formula, symmetry, theory, "Eg (r2SCAN, 300 K) [eV]"
Cu2HgSiS4, I-42m, r2SCAN, 0.55